1. Br6 Cd1 Ti1 (R-3, #148): SevenNet-l3i5 (machine-learned potential) elastic constant C44 9.94 GPa, Poisson's ratio (Hill average) 0.281, longitudinal speed of sound in a polycrystal 2.606 km/s, transverse speed of sound in a polycrystal 1.438 km/s, elastic Debye temperature 153.3 K
2. Ag1 Al1 Cu5 Pt1 (R3m, #160), lead incorporated on the silver sublattice, 1 out of 4: r²SCAN-L density of states within about 0.4 eV of the Fermi level 0.326 states/eV per atom
3. As2 Ba1 Ru1 Ta1 (I-4m2, #119): mBEEF density of states within about 0.2 eV of the Fermi level 0.468 states/eV per atom
4. Pu3 Rb4 Sn1 Te8 (R-3m, #166): r²SCAN+rVV10 states at the Fermi level 0.73 per eV per atom
5. Cu1 F5 Mo1 (P-1, #2): r²SCAN+U volume 13.3 Å³ per atom
6. Hf2 Se6 Ti1 (C2/m, #12): r²SCAN+rVV10 elastic constant (C11) 40.1 GPa, elastic constant (C12) 17.1 GPa, elastic constant (C13) 38.8 GPa, elastic constant (C22) 122 GPa, elastic constant (C23) 18.0 GPa, elastic constant (C33) 57.9 GPa
7. BaTl4 (C2/m): DFT (r2SCAN) elastic constant (C11) 48.3 GPa, elastic constant (C12) 21.4 GPa, elastic constant (C13) 21.2 GPa, elastic constant (C22) 46.7 GPa, elastic constant (C23) 29.7 GPa, elastic constant (C33) 43.4 GPa
8. Bi1 Te1 U1 (P4/nmm, #129): hybrid DFT (HSE06) density of states within about 0.4 eV of the Fermi level 0.420 states/eV per atom, spin polarisation near the Fermi level 63.69 %, largest spin moment on one atom 2.711 μB
9. Pt7Ge2B2 (Cmmm): DFT (r2SCAN) absorption of a small sphere in water (400 to 700 nm) 14 μm²/μm³, absorption of a small sphere in water (700 to 1350 nm) 4.3 μm²/μm³
10. Ca1 Cs2 H4 (I4/mmm, #139): DFT (r2SCAN) (remark: without LO-TO splitting) top optical phonon 1038 cm⁻¹
11. (301)-oriented Rh1 Tc8 surface (I4/mmm, #139): DFT (r2SCAN) surface energy 2.34 J/m²
12. Br2 Cl4 Rb2 Sn1 (I4/mmm, #139): r²SCAN+rVV10 hole mass (in the ab plane) 2.4 m_e, hole mass (along c) 0.94 m_e
13. paracostibite (CoSbS): DFT (r2SCAN) Frohlich binding (hole) 4 meV, Frohlich binding (electron) 4 meV
14. Al8 Ir4 Sc3 (Fm-3m, #225): DFT (r2SCAN) energy of formation -0.98 eV per atom
15. wurtzite BN, (11-20)-plane biaxial strain: -1%: DFT (r2SCAN) lowest optical phonon at the zone centre (negative if imaginary) 487.1 cm⁻¹, mean lattice thermal conductivity at 300 K 724.4 W/(m K), lattice thermal conductivity across the c axis at 300 K 739.0 W/(m K), lattice thermal conductivity along the c axis at 300 K 695.0 W/(m K), mean lattice thermal conductivity at 300 K with a single isotope of each element 1414 W/(m K) [experimental value: unstrained BN (cubic, F-43m): thermal conductivity 6 W/(cm K), or 600 W/(m K) (polycrystal); unstrained BN (hexagonal, P63/mmc): thermal conductivity 400 W/(m K) (in the basal plane, 298 K, bulk, approximate), thermal conductivity 1.7 W/(m K) (polycrystal, along c, 298 K, pyrolytic BN, textured)]
16. Ag2 Ba1 S1 Si1 Te3 (Cm, #8), hole-type charge carriers: HSE06 + spin-orbit coupling highest power factor over relaxation time (300 K) 4.6 ×10¹⁰ W/(m K² s), highest power factor over relaxation time (600 K) 14 ×10¹⁰ W/(m K² s), highest power factor over relaxation time (900 K) 23 ×10¹⁰ W/(m K² s)
17. Co1 Pt1 Ta1 V1 (Pmmm, #47): DFT (r2SCAN) nearest neighbours (Ta–Co) 2.69 Å, nearest neighbours (V–Pt) 2.69 Å
18. Ca2 Co1 N1 Pt1 (P4/mmm, #123): PET-OMat-S (machine-learned potential) energy of formation -0.71 eV per atom
19. NiSnO3 (R-3): a learned potential, on slabs that it relaxed and DFT didn't mean surface energy of the equilibrium shape, from slabs that a learned potential relaxed and DFT didn't 1.52 J/m², share of the equilibrium shape on its main form of face, from slabs that a learned potential relaxed and DFT didn't 24 %, flatness of the equilibrium shape, from slabs that a learned potential relaxed and DFT didn't 1.59, elongation of the equilibrium shape, from slabs that a learned potential relaxed and DFT didn't 1, sphericity of the equilibrium shape, from slabs that a learned potential relaxed and DFT didn't 0.93
20. C4H8Li2O8 (P-1, #2): r²SCAN+rVV10 elastic constant (C24) -4.3 GPa, elastic constant (C25) 2.1 GPa, elastic constant (C26) 3.6 GPa, elastic constant (C34) 0.9 GPa, elastic constant (C35) -16.9 GPa, elastic constant (C36) -4.9 GPa
21. H3 Mg1 Ni2 (Cmce, #64): r²SCAN + spin-orbit coupling (remark: The undoped crystal's own electrons and holes change the coefficient by 10 μV/K or more up to 10²⁰ per cm³ at 300 K, up to 10²¹ at 600 K and up to 10²¹ at 900 K, and the second set's often at heavier doping and lower temperature too. Those values hang on the overlap, and on giving electrons and holes the same relaxation time. r2SCAN can close a real gap) undoped conductivity over relaxation time (c, 300 K) 350 ×10¹⁸ per Ω m s, undoped conductivity over relaxation time (c, 600 K) 350 ×10¹⁸ per Ω m s, undoped conductivity over relaxation time (c, 900 K) 350 ×10¹⁸ per Ω m s
22. Br6 Ce1 K1 Li2 (R3, #146): r²SCAN+U shifted to the HSE06 gap refractive index at 589 nm (across c) 1.70, refractive index at 589 nm (along c) 1.69
23. Mg(0001) on Sr-ended SrHfO3(010) (orthorhombic perovskite structure): r²SCAN+rVV10 spacing 2.66 Å
24. MoMnIr2 (P4/mmm): DFT (PBEsol) lowest optical phonon at the zone centre (negative if imaginary) 106.7 cm⁻¹
25. La5 Mg1 (R32, #155): DFT (r2SCAN) elastic constant (C11) 42.2 GPa, elastic constant (C12) 16.2 GPa, elastic constant (C13) 15.7 GPa, elastic constant (C33) 38.4 GPa, elastic constant (C44) 13.5 GPa, elastic constant (C14) 0.6 GPa
26. Ag4 Mg1 (I4/m, #87): phonons alone in r²SCAN, at 300 K mean free path of electrons at 300 K in r2SCAN 31.7 nm
27. hexagonal ScB2(10-11) contact on cubic SrTiO3(110): r²SCAN+rVV10 with HSE06 band edges (remark: this method failed a lab check: a barrier's change between two metals on one substrate) electron barrier 0.0957 eV, hole barrier 3.24 eV
28. tetragonal Zr9S2(001) contact on rhombohedral Al2O3(01-12): r²SCAN+rVV10 with HSE06 band edges (remark: this method failed a lab check: a barrier's change between two metals on one substrate) electron barrier 3.29 eV, hole barrier 4.91 eV
29. Mg1 P4 (P21/c, #14), 600 K: DFT (r2SCAN) median free path (heat carriers) 22 nm, median speed (heat carriers) 3.4 km/s, median lifetime (heat carriers) 5.7 ps
30. HfZr3VO10 (R3m): DFT (PBEsol) energy of formation -3.24 eV per atom
31. Au1 In1 Sr1 (P-6m2, #187): DFT (r2SCAN) plasma frequency 5.12 eV, rms Fermi velocity 7.26 ×10⁵ m/s, resistivity times mean free path 14.6 ×10⁻¹⁶ Ω m², lowest plasma frequency 4.99 eV, highest plasma frequency 5.19 eV, resistivity times mean free path along best axis 14.4 ×10⁻¹⁶ Ω m²
32. 4H-SiC (P63mc, #186), zinc incorporated on the carbon sublattice, 2b site at fractional coordinates 1/3, 2/3, 0.44, optimal growth conditions for forming this defect: r²SCAN with HSE06 band edges (remark: further charges may be stable) formation energy with Fermi level at valence band top (charge +4) 3.15 eV, formation energy with Fermi level at valence band top (charge +3) 3.41 eV, formation energy with Fermi level at valence band top (charge +2) 4.04 eV, formation energy with Fermi level at valence band top (charge +1) 5.05 eV, formation energy with Fermi level at valence band top (charge 0) 6.78 eV, formation energy with Fermi level at valence band top (charge -1) 9.16 eV